Simulation summary

HSE06 with spin-orbit coupling where it matters, at 300 K run on Cu2MgSiTe4 (I-42m), carriers: holes finished: density of states effective mass of holes calculated with the HSE06 hybrid functional = 0.59 m_0